Calculated properties

Formula, Symmetry, Functional, Remark, Result
Sm3Co2Ge4, C2/m, r²SCAN, 4f moments left out, net moment 0.00 μB/formula unit
CsMnSe2, C2/c, r2SCAN+rVV10, -, total magnetic moment 0.00 μB/formula unit
Cd5Zn(OH)S5Cl, Pm, HSE06+D3, -, total magnetic moment 0.00 μB/formula unit
spinel cadmium thioindate, -, HSE06, -, magnetic moment 0.00 μB per formula unit